DFT results

According to r2SCAN, LaGaGe (space group P3m1) has a shear modulus G of 50.0 GPa, an E-modulus of 121 GPa, a Poisson coefficient of 0.21, a calculated density of 6.56 g/cc, a bulk modulus −V(∂P/∂V) of 68.7 GPa and a universal anisotropy of 0.82. At the r2SCAN+U level, rhodium vanadium oxide (Rh₁₁VO₁₈) (space group #147) shows a shear modulus G of 109 GPa and an E-modulus of 285 GPa. At the r2SCAN+rVV10 level, calcium vanadium oxide (Ca₂V₂O₇) (space group #2) shows a shear modulus G of 43 GPa and an E-modulus of 108 GPa. At the r2SCAN level, Sc₈GeAs₃Te₄ (space group #166) shows a shear modulus G of 51.1 GPa, an E-modulus of 125 GPa, a Poisson coefficient of 0.23, a calculated density of 5.26 g/cc, a bulk modulus −V(∂P/∂V) of 77.0 GPa and a universal anisotropy of 0.43. According to r2SCAN, Nb₄CTe₅ (space group #12) has a shear modulus G of 35.6 GPa, an E-modulus of 85.1 GPa, a Poisson coefficient of 0.20, a calculated density of 7.34 g/cc, a bulk modulus −V(∂P/∂V) of 41.8 GPa and a universal anisotropy of 0.64. At the r2SCAN level, Hf₃TiAl₈ intermetallic (space group #160) shows a shear modulus G of 106 GPa, an E-modulus of 249 GPa, a Poisson coefficient of 0.17, a calculated density of 6.58 g/cc, a bulk modulus −V(∂P/∂V) of 126 GPa and a universal anisotropy of 0.02. At the r2SCAN level, strontium palladium gold arsenide (Sr₂Pd₃AuAs₄) (space group #115) shows a shear modulus G of 30.3 GPa, an E-modulus of 82.1 GPa, a Poisson coefficient of 0.35, a calculated density of 8.06 g/cc, a bulk modulus −V(∂P/∂V) of 91.9 GPa and a universal anisotropy of 0.33. According to r2SCAN+rVV10, As₂Se₂S (space group #12) has a shear modulus G of 20 GPa and an E-modulus of 47 GPa. According to r2SCAN+U, ScCrAsO₆ (space group #9) has a shear modulus G of 99 GPa and an E-modulus of 253 GPa. At the r2SCAN level, manganese iron silicide (Mn₅Fe₅Si₆) (space group #38) shows a shear modulus G of 81 GPa. According to r2SCAN, Hf2NbVGe2 (space group Immm) has a shear modulus G of 84.1 GPa, an E-modulus of 215 GPa, a Poisson coefficient of 0.28, a calculated density of 10.3 g/cc, a bulk modulus −V(∂P/∂V) of 161 GPa and a universal anisotropy of 1.5. According to r2SCAN+U, nickel chromium oxide (NiCrO₃) (space group #2) has a shear modulus G of 100 GPa and an E-modulus of 257 GPa.